compound & symmetry & case & measured & functional & calculated minimum direct energy gap [eV] \\
\hline
hexagonal zinc telluride & P6$_4$22 & -3% biaxial strain in the (10-10) plane, other dimensions held & unstrained ZnTe (zincblende, F-43m): band gap 2.28 eV (300 K) & GW (G₀W₀@HSE06) & 1.721 \\
monoclinic LuRb$_3$F$_6$ & C2/m & (010) surface plane, 9.9 Å film & - & HISS & 8.004 \\